[r²SCAN] CaRh4Si3 in P4/mmm: free-carrier plasma energy without interband screening = 4.75 eV, minimum Drude plasma frequency over polarization directions = 4.69 eV, energy of the lowest plasmon mode = 18.96 eV, Q_LSP (−ε′/ε″) at 633 nm = 0.04, percentage of solar radiation absorbed by an opaque slab = 42 %, visible transmittance T_vis at a film thickness of 10 nm = 25 %
[r²SCAN] Pd9Ga2Sb in P4/mmm: free-carrier plasma energy without interband screening = 3.27 eV, minimum Drude plasma frequency over polarization directions = 3.12 eV, Q_LSP (−ε′/ε″) at 633 nm = 0.25, percentage of solar radiation absorbed by an opaque slab = 36 %, visible transmittance T_vis at a film thickness of 10 nm = 15 %, spectral extent of optical hyperbolicity = 0.00 eV
[r²SCAN] SrGa4Sn4 in P42/nmc: free-carrier plasma energy without interband screening = 3.89 eV, minimum Drude plasma frequency over polarization directions = 3.80 eV, energy of the lowest plasmon mode = 12.95 eV, Q_LSP (−ε′/ε″) at 633 nm = 0.83, percentage of solar radiation absorbed by an opaque slab = 23 %, visible transmittance T_vis at a film thickness of 10 nm = 12 %
[r²SCAN] La₂Au₅Zn₅ in Pmmm: free-carrier plasma energy without interband screening = 4.82 eV, minimum Drude plasma frequency over polarization directions = 4.29 eV, energy of the lowest plasmon mode = 10.45 eV, Q_LSP (−ε′/ε″) at 633 nm = 0.72, percentage of solar radiation absorbed by an opaque slab = 32 %, visible transmittance T_vis at a film thickness of 10 nm = 34 %
[r²SCAN] Ca₃Mg₂In₄ in C2/m: free-carrier plasma energy without interband screening = 3.04 eV, minimum Drude plasma frequency over polarization directions = 2.77 eV, energy of the lowest plasmon mode = 11.23 eV, Q_LSP (−ε′/ε″) at 633 nm = 0.39, percentage of solar radiation absorbed by an opaque slab = 38 %, visible transmittance T_vis at a film thickness of 10 nm = 23 %
[r²SCAN] YNiGa5 in P4/mmm: free-carrier plasma energy without interband screening = 5.87 eV, minimum Drude plasma frequency over polarization directions = 4.51 eV, energy of the lowest plasmon mode = 14.66 eV, percentage of solar radiation absorbed by an opaque slab = 35 %, visible transmittance T_vis at a film thickness of 10 nm = 14 %, spectral extent of optical hyperbolicity = 0.00 eV
[r²SCAN] Mg₈AgZn₂ in C2/m: free-carrier plasma energy without interband screening = 6.18 eV, minimum Drude plasma frequency over polarization directions = 5.82 eV, energy of the lowest plasmon mode = 10.99 eV, Q_LSP (−ε′/ε″) at 633 nm = 1.5, percentage of solar radiation absorbed by an opaque slab = 18 %, visible transmittance T_vis at a film thickness of 10 nm = 17 %
[r²SCAN] Pt2Zn in Pnma: free-carrier plasma energy without interband screening = 3.87 eV, minimum Drude plasma frequency over polarization directions = 3.39 eV, energy of the lowest plasmon mode = 22.95 eV, Q_LSP (−ε′/ε″) at 633 nm = 0.42, percentage of solar radiation absorbed by an opaque slab = 33 %, visible transmittance T_vis at a film thickness of 10 nm = 18 %